Simulation summary

Calculations on Hf3SnSe8 [P2] with MACE-MPA-0 (machine-learned potential) yield a unit-cell volume (12 atoms) of 307.7 Å³.
With DFT (PBE), we obtain for Pt [Fm-3m] a unit-cell volume (4 atoms) of 62.49 Å³.
Calculations on Nb2Ru5Co [Pmmm] with DFT (PBEsol) yield a unit-cell volume (8 atoms) of 110.7 Å³.
With r2SCAN meta-GGA, we obtain for BaSc(BO3)(CO3) [P21/m] a unit-cell volume (Z = 2) of 239.0 Å³ and a volume per atom of 11.95 Å³.
With DFT (PBEsol), we obtain for BaZrS3 [Cmmm] a unit-cell volume (20 atoms) of 490.8 Å³.
Calculations on BaSrAsI [R3m] with HSE06 hybrid DFT yield a unit-cell volume (hexagonal axes) of 470.5 Å³ and a number of atoms in the cell of 12.
Calculations on AgCo4Sn [F-43m] with DFT (PBEsol) yield a unit-cell volume (24 atoms) of 314.3 Å³.
Calculations on Ta2CoIrSi2 [P-4m2] with r2SCAN meta-GGA yield a unit-cell volume of 191.7 Å³ and a number of atoms in the cell of 12.
With WC, we obtain for rhombohedral Sb [R-3m] a unit-cell volume (hexagonal axes) of 183.6 Å³ and a number of atoms in the cell of 6.
Calculations on Rb3K2AgBiSb [R3m] with r2SCAN+SOC yield a unit-cell volume (hexagonal axes, Z = 3) of 967.7 Å³.
Calculations on IrVO4 [P21] with r2SCAN+U yield a unit-cell volume of 122.9 Å³ and a number of atoms in the cell of 12.
With DFT (PBEsol), we obtain for TiNiIn [P-62m] a unit-cell volume (Z = 3) of 139.6 Å³.
Calculations on Y3Sc2Ge3 [P63/mcm] with r2SCAN meta-GGA yield a unit-cell volume (16 atoms) of 367.7 Å³.
Calculations on Fr2Cs2CuBr3 [Cmmm] with MS1 yield a unit-cell volume of 833.0 Å³ and a number of atoms in the cell of 16.
With DFT-LDA, we obtain for B2 NiGa [Pm-3m] a unit-cell volume (2 atoms) of 22.94 Å³.
Calculations on PbSnCl4 [R-3m] with DFT (PBE) yield a unit-cell volume (hexagonal axes, Z = 3) of 518.3 Å³.